[r2SCAN with spin–orbit coupling] CaSbAsO6 (P-31c), holes (remark: The holes are so heavy that they may hop rather than move in bands, which the calculation assumes): highest power factor over relaxation time (300 K) = 14 ×10¹⁰ W/(m K² s)